Simulation summary

Mg3 O7 Ti2 (#36) / r2SCAN / volume of the conventional unit cell 483.4 Å³ / number of formula units Z 4
H8 Mg4 Pd1 Pt1 (#65) / PBEsol (remark: doubtful: it relaxed to a cell whose proportions differ from the given one's by over 8%) / volume of the conventional unit cell 248.1 Å³ / number of atoms in the cell 28 / volume per atom 8.861 Å³
AlB2-type YB2 (#191) / LDA / volume of the conventional unit cell 34.62 Å³ / number of atoms in the cell 3
Pd5SnGe (P4/mmm) / optB88-vdW / volume of the conventional unit cell 115.6 Å³ / number of atoms in the cell 7 / volume per atom 16.52 Å³
Mo1 Si2 Ti1 Zr2 (#115) / r2SCAN / volume of the conventional unit cell (6 atoms) 103.3 Å³
C16H20Gd2O20S2 (#2) / r2SCAN+rVV10 / volume of the conventional unit cell 590.4 Å³ / number of atoms in the cell 60
Zn4S3Se (P3m1) / LDA / volume of the conventional unit cell (8 atoms) 154.1 Å³
Bi1 Cu1 S2 (#160) / PET-OMat-S (machine-learned potential) / volume of the conventional unit cell (hexagonal axes, Z = 3) 287.0 Å³
Rb5IO6 (C2/m) / r2SCAN / volume of the conventional unit cell 472.6 Å³ / number of formula units Z 2
Th2IrAu (Fm-3m) / r2SCAN / volume of the conventional unit cell 385.9 Å³ / number of formula units Z 4 / volume per atom 24.12 Å³
Zn5S4Te (I-4m2) / SevenNet-0 (machine-learned potential) / volume of the conventional unit cell 438.8 Å³ / number of formula units Z 2 / volume per atom 21.94 Å³
As3 Ga4 P1 (#156) / PBE / volume of the conventional unit cell 183.8 Å³ / number of formula units Z 1 / volume per atom 22.98 Å³